Computed values

When Fe$_2$O$_5$P (space group #15) is calculated with r2SCAN+U, the vibrational entropy at 50 K is 6.4 J/(mol K), the vibrational entropy at 100 K is 31.2 J/(mol K), the vibrational entropy at 200 K is 89.6 J/(mol K), the vibrational entropy at 298 K is 140.0 J/(mol K), the vibrational entropy at 600 K is 252.0 J/(mol K) and the vibrational entropy at 1000 K is 345.6 J/(mol K). We ran r2SCAN meta-GGA on CaGe (space group #63) and found that its vibrational entropy at 50 K is 5.8 J/(mol K), its vibrational entropy at 100 K is 22.6 J/(mol K), its vibrational entropy at 200 K is 50.4 J/(mol K), its vibrational entropy at 298 K is 68.8 J/(mol K), its vibrational entropy at 600 K is 102.8 J/(mol K) and its vibrational entropy at 1000 K is 128.2 J/(mol K). We ran r2SCAN+rVV10 on AgTl$_2$I$_3$ (space group #148) and found that its vibrational entropy at 50 K is 112.2 J/(mol K), its vibrational entropy at 100 K is 202.8 J/(mol K), its vibrational entropy at 200 K is 302.4 J/(mol K), its vibrational entropy at 298 K is 361.8 J/(mol K), its vibrational entropy at 600 K is 466.2 J/(mol K) and its vibrational entropy at 1000 K is 542.4 J/(mol K). When alpha-B$_2$O$_3$ is calculated with r2SCAN meta-GGA, the vibrational entropy at 50 K is 2.0 J/(mol K), the vibrational entropy at 100 K is 11.5 J/(mol K), the vibrational entropy at 200 K is 33.5 J/(mol K), the vibrational entropy at 298 K is 54.5 J/(mol K), the vibrational entropy at 600 K is 109.0 J/(mol K) and the vibrational entropy at 1000 K is 162.0 J/(mol K). In the lab, it shows a standard entropy of 53.97 J/(mol K) (α (hexagonal), single crystal). We ran r2SCAN meta-GGA on In$_6$S$_7$ (space group #11) and found that its vibrational entropy at 50 K is 73 J/(mol K), its vibrational entropy at 100 K is 181 J/(mol K), its vibrational entropy at 200 K is 352 J/(mol K), its vibrational entropy at 298 K is 469 J/(mol K), its vibrational entropy at 600 K is 688 J/(mol K) and its vibrational entropy at 1000 K is 852 J/(mol K). When BiLaO$_3$ (space group #62) is calculated with r2SCAN meta-GGA, the vibrational entropy at 50 K is 18.5 J/(mol K), the vibrational entropy at 100 K is 50.0 J/(mol K), the vibrational entropy at 200 K is 104.5 J/(mol K), the vibrational entropy at 298 K is 145.0 J/(mol K), the vibrational entropy at 600 K is 226.0 J/(mol K) and the vibrational entropy at 1000 K is 288.0 J/(mol K). When Co3Ni4 (space group I4/mmm) is calculated with r2SCAN meta-GGA, the vibrational entropy at 50 K is 7.0 J/(mol K), the vibrational entropy at 100 K is 44.1 J/(mol K), the vibrational entropy at 200 K is 127.4 J/(mol K), the vibrational entropy at 298 K is 188.3 J/(mol K), the vibrational entropy at 600 K is 304.5 J/(mol K) and the vibrational entropy at 1000 K is 392.7 J/(mol K). We ran r2SCAN+rVV10 on Ag2HgGeTe2Se2 (space group C2) and found that its vibrational entropy at 50 K is 94.4 J/(mol K), its vibrational entropy at 100 K is 184.0 J/(mol K), its vibrational entropy at 200 K is 304.0 J/(mol K), its vibrational entropy at 298 K is 380.0 J/(mol K), its vibrational entropy at 600 K is 517.6 J/(mol K) and its vibrational entropy at 1000 K is 618.4 J/(mol K). When Mn2VO5 (space group C2/c) is calculated with r2SCAN+U, the vibrational entropy at 50 K is 8.8 J/(mol K), the vibrational entropy at 100 K is 37.6 J/(mol K), the vibrational entropy at 200 K is 102.4 J/(mol K), the vibrational entropy at 298 K is 157.6 J/(mol K), the vibrational entropy at 600 K is 276.0 J/(mol K) and the vibrational entropy at 1000 K is 372.8 J/(mol K). When Mo$_3$ScZnO$_8$ (space group #9) is calculated with r2SCAN+U, the vibrational entropy at 50 K is 13 J/(mol K), the vibrational entropy at 100 K is 53 J/(mol K), the vibrational entropy at 200 K is 151 J/(mol K), the vibrational entropy at 298 K is 239 J/(mol K), the vibrational entropy at 600 K is 433 J/(mol K) and the vibrational entropy at 1000 K is 592 J/(mol K). We ran r2SCAN meta-GGA on Co$_3$S$_4$ (space group #227) and found that its vibrational entropy at 50 K is 5.6 J/(mol K), its vibrational entropy at 100 K is 30.1 J/(mol K), its vibrational entropy at 200 K is 95.9 J/(mol K), its vibrational entropy at 298 K is 151.2 J/(mol K), its vibrational entropy at 600 K is 263.2 J/(mol K) and its vibrational entropy at 1000 K is 350.7 J/(mol K). As measured, Co3S4 (Fd-3m) has a standard entropy of 184.6 J/(mol K) (298 K). We ran r2SCAN meta-GGA on In$_2$MgGeN$_4$ (space group #121) and found that its vibrational entropy at 50 K is 9.6 J/(mol K), its vibrational entropy at 100 K is 36.8 J/(mol K), its vibrational entropy at 200 K is 94.4 J/(mol K), its vibrational entropy at 298 K is 146.4 J/(mol K), its vibrational entropy at 600 K is 263.2 J/(mol K) and its vibrational entropy at 1000 K is 360.0 J/(mol K). We ran r2SCAN meta-GGA on CsBF$_4$ (space group #62) and found that its vibrational entropy at 50 K is 39.6 J/(mol K), its vibrational entropy at 100 K is 82.8 J/(mol K), its vibrational entropy at 200 K is 139.2 J/(mol K), its vibrational entropy at 298 K is 180.0 J/(mol K), its vibrational entropy at 600 K is 265.2 J/(mol K) and its vibrational entropy at 1000 K is 336.0 J/(mol K). We ran r2SCAN meta-GGA on MnLiSb (space group #129) and found that its vibrational entropy at 50 K is 12.0 J/(mol K), its vibrational entropy at 100 K is 34.8 J/(mol K), its vibrational entropy at 200 K is 73.2 J/(mol K), its vibrational entropy at 298 K is 100.2 J/(mol K), its vibrational entropy at 600 K is 150.3 J/(mol K) and its vibrational entropy at 1000 K is 188.1 J/(mol K). We ran r2SCAN+U on Sr$_6$BiFeB$_6$O$_{18}$ (space group #148) and found that its vibrational entropy at 50 K is 51 J/(mol K), its vibrational entropy at 100 K is 182 J/(mol K), its vibrational entropy at 200 K is 435 J/(mol K), its vibrational entropy at 298 K is 634 J/(mol K), its vibrational entropy at 600 K is 1072 J/(mol K) and its vibrational entropy at 1000 K is 1443 J/(mol K). When Ga$_3$Zr$_2$ (space group #43) is calculated with r2SCAN meta-GGA, the vibrational entropy at 50 K is 12.5 J/(mol K), the vibrational entropy at 100 K is 52.0 J/(mol K), the vibrational entropy at 200 K is 120.0 J/(mol K), the vibrational entropy at 298 K is 165.5 J/(mol K), the vibrational entropy at 600 K is 250.5 J/(mol K) and the vibrational entropy at 1000 K is 313.5 J/(mol K). When ordered Mg$_{0.25}$Zn$_{0.75}$Se (space group #121) is calculated with r2SCAN meta-GGA, the vibrational entropy at 50 K is 9.0 J/(mol K), the vibrational entropy at 100 K is 25.4 J/(mol K), the vibrational entropy at 200 K is 52.2 J/(mol K), the vibrational entropy at 298 K is 70.4 J/(mol K), the vibrational entropy at 600 K is 104.0 J/(mol K) and the vibrational entropy at 1000 K is 129.4 J/(mol K). When Bi$_2$MgCaSr (space group #36) is calculated with r2SCAN+rVV10, the vibrational entropy at 50 K is 39.5 J/(mol K), the vibrational entropy at 100 K is 94.0 J/(mol K), the vibrational entropy at 200 K is 168.0 J/(mol K), the vibrational entropy at 298 K is 215.0 J/(mol K), the vibrational entropy at 600 K is 300.5 J/(mol K) and the vibrational entropy at 1000 K is 364.0 J/(mol K). When YCa$_2$SbO$_6$ (space group #148) is calculated with r2SCAN meta-GGA, the vibrational entropy at 50 K is 11 J/(mol K), the vibrational entropy at 100 K is 49 J/(mol K), the vibrational entropy at 200 K is 134 J/(mol K), the vibrational entropy at 298 K is 206 J/(mol K), the vibrational entropy at 600 K is 358 J/(mol K) and the vibrational entropy at 1000 K is 480 J/(mol K). We ran r2SCAN+U on PdCoY$_2$O$_6$ (space group #14) and found that its vibrational entropy at 50 K is 10 J/(mol K), its vibrational entropy at 100 K is 43 J/(mol K), its vibrational entropy at 200 K is 124 J/(mol K), its vibrational entropy at 298 K is 195 J/(mol K), its vibrational entropy at 600 K is 348 J/(mol K) and its vibrational entropy at 1000 K is 470 J/(mol K). When MnKPO$_3$F$_3$ (space group #14) is calculated with r2SCAN+U, the vibrational entropy at 50 K is 16.2 J/(mol K), the vibrational entropy at 100 K is 55.8 J/(mol K), the vibrational entropy at 200 K is 132.3 J/(mol K), the vibrational entropy at 298 K is 192.6 J/(mol K), the vibrational entropy at 600 K is 323.1 J/(mol K) and the vibrational entropy at 1000 K is 430.2 J/(mol K). When FeCoNiF$_6$ (space group #102) is calculated with r2SCAN+U, the vibrational entropy at 50 K is 11.7 J/(mol K), the vibrational entropy at 100 K is 50.4 J/(mol K), the vibrational entropy at 200 K is 137.7 J/(mol K), the vibrational entropy at 298 K is 208.8 J/(mol K), the vibrational entropy at 600 K is 351.9 J/(mol K) and the vibrational entropy at 1000 K is 463.5 J/(mol K). We ran r2SCAN meta-GGA on CaSc2O4 (space group Pnma) and found that its vibrational entropy at 50 K is 2.8 J/(mol K), its vibrational entropy at 100 K is 20.3 J/(mol K), its vibrational entropy at 200 K is 72.8 J/(mol K), its vibrational entropy at 298 K is 121.8 J/(mol K), its vibrational entropy at 600 K is 228.2 J/(mol K) and its vibrational entropy at 1000 K is 313.6 J/(mol K). When Ti$_5$GeSb$_2$ (space group #140) is calculated with r2SCAN meta-GGA, the vibrational entropy at 50 K is 16.8 J/(mol K), the vibrational entropy at 100 K is 67.2 J/(mol K), the vibrational entropy at 200 K is 165.6 J/(mol K), the vibrational entropy at 298 K is 236.8 J/(mol K), the vibrational entropy at 600 K is 370.4 J/(mol K) and the vibrational entropy at 1000 K is 471.2 J/(mol K). We ran r2SCAN meta-GGA on Al$_2$SrO$_4$ (space group #4) and found that its vibrational entropy at 50 K is 9.1 J/(mol K), its vibrational entropy at 100 K is 32.9 J/(mol K), its vibrational entropy at 200 K is 81.9 J/(mol K), its vibrational entropy at 298 K is 125.3 J/(mol K), its vibrational entropy at 600 K is 223.3 J/(mol K) and its vibrational entropy at 1000 K is 306.6 J/(mol K). In the lab, it shows a standard entropy of 108.8 J/(mol K) (298 K). We ran r2SCAN+rVV10 on CuC$_4$ONH$_7$Cl (space group #12) and found that its vibrational entropy at 50 K is 28 J/(mol K), its vibrational entropy at 100 K is 70 J/(mol K), its vibrational entropy at 200 K is 141 J/(mol K), its vibrational entropy at 298 K is 198 J/(mol K), its vibrational entropy at 600 K is 334 J/(mol K) and its vibrational entropy at 1000 K is 470 J/(mol K). We ran r2SCAN meta-GGA on ZrNbP (space group Pnma) and found that its vibrational entropy at 50 K is 3.0 J/(mol K), its vibrational entropy at 100 K is 17.7 J/(mol K), its vibrational entropy at 200 K is 50.7 J/(mol K), its vibrational entropy at 298 K is 75.9 J/(mol K), its vibrational entropy at 600 K is 125.4 J/(mol K) and its vibrational entropy at 1000 K is 162.9 J/(mol K). We ran r2SCAN meta-GGA on hexagonal HoO$_3$H$_3$ and found that its vibrational entropy at 50 K is 7.0 J/(mol K), its vibrational entropy at 100 K is 24.5 J/(mol K), its vibrational entropy at 200 K is 66.5 J/(mol K), its vibrational entropy at 298 K is 105.0 J/(mol K), its vibrational entropy at 600 K is 191.8 J/(mol K) and its vibrational entropy at 1000 K is 264.6 J/(mol K). When HoO3H3 (P63/m) is measured, the standard entropy is 130.03 J/(mol K) (298 K). We ran r2SCAN+rVV10 on Te$_3$SeO$_8$ (space group #2) and found that its vibrational entropy at 50 K is 31 J/(mol K), its vibrational entropy at 100 K is 89 J/(mol K), its vibrational entropy at 200 K is 194 J/(mol K), its vibrational entropy at 298 K is 280 J/(mol K), its vibrational entropy at 600 K is 461 J/(mol K) and its vibrational entropy at 1000 K is 607 J/(mol K). We ran r2SCAN meta-GGA on CuZr$_3$ (space group #123) and found that its vibrational entropy at 50 K is 18.4 J/(mol K), its vibrational entropy at 100 K is 57.6 J/(mol K), its vibrational entropy at 200 K is 116.0 J/(mol K), its vibrational entropy at 298 K is 153.6 J/(mol K), its vibrational entropy at 600 K is 222.0 J/(mol K) and its vibrational entropy at 1000 K is 272.8 J/(mol K). We ran r2SCAN meta-GGA on FeAs2 (space group Pnnm) and found that its vibrational entropy at 50 K is 3.0 J/(mol K), its vibrational entropy at 100 K is 17.1 J/(mol K), its vibrational entropy at 200 K is 50.1 J/(mol K), its vibrational entropy at 298 K is 75.6 J/(mol K), its vibrational entropy at 600 K is 124.8 J/(mol K) and its vibrational entropy at 1000 K is 162.6 J/(mol K). As measured, it has a standard entropy of 80.06 J/(mol K) (loellingite, 298 K). When Li2TaO3 (space group Immm) is calculated with r2SCAN meta-GGA, the vibrational entropy at 50 K is 6.0 J/(mol K), the vibrational entropy at 100 K is 21.0 J/(mol K), the vibrational entropy at 200 K is 63.0 J/(mol K), the vibrational entropy at 298 K is 103.2 J/(mol K), the vibrational entropy at 600 K is 192.6 J/(mol K) and the vibrational entropy at 1000 K is 265.8 J/(mol K).